VCoAs, (110) film, about 8 Å thick (on the ordered crystal's own axes), with Fe for the outermost Co / PBEsol+DMFT / electronic heat capacity coefficient 13.488 mJ/(mol K²)
CoSi2 (I4/mcm) / PBEsol+DMFT / electronic heat capacity coefficient 2.763 mJ/(mol K²) [experiment: CoSi2 (Fm-3m): Sommerfeld coefficient 3.69 mJ/(mol K²) (low-temperature specific heat)]